Computed values

r²SCAN+rVV10 predicts that bismuth tin telluride (Bi4SnTe7) (P-3m1, no. 164) has an incompressibility of 32 GPa. r2SCAN predicts that pyrochlore Sm2Ru2O7 has an incompressibility of 206 GPa. r²SCAN+rVV10 gives Y3InTe2 (Immm) an incompressibility of 61 GPa. r2SCAN predicts that ScHf3Zn8 intermetallic (P3m1, no. 156) has an incompressibility of 113 GPa.